Simulation summary

Formula; Space group; Functional; Result
delafossite LuAgO2; -; HSE06; "conventional cell volume (hexagonal axes) 189.8 Å³; number of formula units Z 3"
Pd3HgO6; Cmmm, #65; r2SCAN+rVV10; "conventional cell volume (Z = 2) 231.2 Å³; volume per atom 11.56 Å³"
MgHgZnS3; P3m1; PET-MAD-S 1.6+D3(BJ) (machine-learned potential); "conventional cell volume 268.2 Å³; number of atoms in the cell 12"
Cd2SPo; I-42d, #122; r2SCAN; "conventional cell volume 499.4 Å³; number of atoms in the cell 16; volume per atom 31.22 Å³"